BAs (110) covered by Ca3BiN (110) was studied in r2SCAN+rVV10, where its shortest nearest-neighbour distance across the interface equals 2.99 angstrom.
Fm-3m Pt(100) on Fm-3m AgBr(100) was studied in r2SCAN+rVV10, where its shortest nearest-neighbour distance across the interface equals 2.83 angstrom and its interfacial dipole shift equals 0.33 eV.
NaCl (100) covered by LiPb (10-11) was studied in r2SCAN+rVV10, where its shortest nearest-neighbour distance across the interface equals 2.57 angstrom and its interfacial dipole shift equals 1.09 eV.
CoF2 (110) covered by Ag (100) was studied in r2SCAN+rVV10, where its shortest nearest-neighbour distance across the interface equals 2.53 angstrom and its interfacial dipole shift equals -0.836 eV.
Within r2SCAN+rVV10, YScO3 (001) covered by IrO2 (100), lattice match 2 is found to have a shortest nearest-neighbour distance across the interface of 1.98 angstrom and an interfacial dipole shift of 2.37 eV.
Within r2SCAN+rVV10, ZnSiN2 (010) covered by trigonal SiO2 (10-10) is found to have a shortest nearest-neighbour distance across the interface of 1.65 angstrom.
P3221 SiO2(01-11) on I23 Bi12SiO20(100) was studied in r2SCAN+rVV10, where its shortest nearest-neighbour distance across the interface equals 1.62 angstrom.
MgB4 (100) covered by TaB2 (10-11) was studied in r2SCAN+rVV10, where its shortest nearest-neighbour distance across the interface equals 1.78 angstrom and its interfacial dipole shift equals 0.881 eV.